Calculated properties

C<sub>10</sub>H<sub>18</sub>N<sub>8</sub>O<sub>14</sub>U [P-1, #2] by r2SCAN+rVV10 -> elastic constant C<sub>44</sub> 7.2 GPa, elastic constant C<sub>55</sub> 6.1 GPa, elastic constant C<sub>66</sub> 4.9 GPa, elastic constant C<sub>14</sub> 1.8 GPa, elastic constant C<sub>15</sub> 0.6 GPa, elastic constant C<sub>16</sub> 1.9 GPa
SrAl<sub>4</sub>O<sub>7</sub> [Pmn2<sub>1</sub>, #31] by r2SCAN -> elastic constant C<sub>11</sub> 115 GPa, elastic constant C<sub>12</sub> 19.2 GPa, elastic constant C<sub>13</sub> 11.6 GPa, elastic constant C<sub>22</sub> 96.7 GPa, elastic constant C<sub>23</sub> 8.2 GPa, elastic constant C<sub>33</sub> 104 GPa
Ti<sub>2</sub>AlC [R-3m, #166] by r2SCAN -> elastic constant C<sub>11</sub> 320 GPa, elastic constant C<sub>12</sub> 61.3 GPa, elastic constant C<sub>13</sub> 59.7 GPa, elastic constant C<sub>33</sub> 282 GPa, elastic constant C<sub>44</sub> 89.4 GPa, elastic constant C<sub>14</sub> 33.8 GPa
Ta2Sn [I4/mmm] by r2SCAN -> elastic constant C<sub>11</sub> 262 GPa, elastic constant C<sub>12</sub> 144 GPa, elastic constant C<sub>13</sub> 116 GPa, elastic constant C<sub>33</sub> 326 GPa, elastic constant C<sub>44</sub> 99.2 GPa, elastic constant C<sub>66</sub> 115 GPa